First-principles data

Compound  Symmetry  Functional  Result
Ga6Mg5  No. 193  DFT-r2SCAN  electrons per atom (filled shells, Ga 4s) 1.4; band centre from the Fermi level (filled shells, Ga 4s) -5.99 eV; electrons per atom (filled shells, Ga 4p) 2.7; band centre from the Fermi level (filled shells, Ga 4p) -3.21 eV
ThSc3Ru4  R-3m  DFT-r2SCAN  electrons per atom (filled shells, Th 6d) 3.0; band centre from the Fermi level (filled shells, Th 6d) -2.90 eV; electrons per atom (filled shells, Th 5f) 0.8; band centre from the Fermi level (filled shells, Th 5f) -1.89 eV; electrons per atom (filled shells, Sc 3d) 1.7; band centre from the Fermi level (filled shells, Sc 3d) -2.08 eV
Gd3Au7Sn3  P63/m  DFT-r2SCAN  electrons per atom (filled shells, Gd 5d) 2.2; band centre from the Fermi level (filled shells, Gd 5d) -2.96 eV; electrons per atom (filled shells, Gd 4f) 7.1; band centre from the Fermi level (filled shells, Gd 4f) -5.72 eV; electrons per atom (filled shells, Au 5d) 9.6; band centre from the Fermi level (filled shells, Au 5d) -4.82 eV
VIrB3  Cmcm  DFT-r2SCAN  electrons per atom (filled shells, V 3d) 3.9; band centre from the Fermi level (filled shells, V 3d) -3.01 eV; electrons per atom (filled shells, Ir 5d) 7.7; band centre from the Fermi level (filled shells, Ir 5d) -4.36 eV; electrons per atom (filled shells, B 2p) 2.6; band centre from the Fermi level (filled shells, B 2p) -6.36 eV
Tutton salt Rb2Co(SeO4)2·6H2O  -  r2SCAN+U  electrons per atom (filled shells, Rb 4p) 6.0; band centre from the valence band top (filled shells, Rb 4p) -9.02 eV; electrons per atom (filled shells, Co 3d) 7.2; band centre from the valence band top (filled shells, Co 3d) -1.92 eV; electrons per atom (filled shells, H 1s) 0.4; band centre from the valence band top (filled shells, H 1s) -7.50 eV
Ca4RhN  C2/c  DFT-r2SCAN  electrons per atom (filled shells, Rh 4d) 9.1; band centre from the Fermi level (filled shells, Rh 4d) -1.64 eV; electrons per atom (filled shells, N 2p) 4.9; band centre from the Fermi level (filled shells, N 2p) -2.26 eV
Co6YLa  No. 160  DFT-r2SCAN  electrons per atom (filled shells, Co 3d) 7.8; band centre from the Fermi level (filled shells, Co 3d) -2.47 eV
TiZr12Mg3  No. 123  DFT-r2SCAN  electrons per atom (filled shells, Zr 4d) 3.3; band centre from the Fermi level (filled shells, Zr 4d) -1.27 eV; electrons per atom (filled shells, Ti 3d) 2.7; band centre from the Fermi level (filled shells, Ti 3d) -1.20 eV
three-layer Aurivillius Ti3Bi2La2O12  -  DFT-r2SCAN  electrons per atom (filled shells, Bi 6p) 1.3; band centre from the valence band top (filled shells, Bi 6p) -3.53 eV; electrons per atom (filled shells, Ti 3d) 2.0; band centre from the valence band top (filled shells, Ti 3d) -3.07 eV; electrons per atom (filled shells, O 2p) 4.9; band centre from the valence band top (filled shells, O 2p) -2.21 eV
Ga4AuCu3Ca2  No. 115  DFT-r2SCAN  electrons per atom (filled shells, Ga 4p) 2.7; band centre from the Fermi level (filled shells, Ga 4p) -2.76 eV
potassium tetrachlorostannate(II) (K2SnCl4)  No. 65  r2SCAN+rVV10  electrons per atom (filled shells, K 3p) 6.0; band centre from the valence band top (filled shells, K 3p) -12.52 eV; electrons per atom (filled shells, Sn 5s) 1.9; band centre from the valence band top (filled shells, Sn 5s) -4.50 eV; electrons per atom (filled shells, Sn 5p) 1.3; electrons per atom (filled shells, Cl 3p) 5.6
AlSm2Ge3  No. 62  DFT-r2SCAN  electrons per atom (filled shells, Sm 5d) 2.2; band centre from the Fermi level (filled shells, Sm 5d) -2.70 eV; electrons per atom (filled shells, Al 3p) 1.9; band centre from the Fermi level (filled shells, Al 3p) -4.63 eV; electrons per atom (filled shells, Ge 4s) 1.3; band centre from the Fermi level (filled shells, Ge 4s) -8.90 eV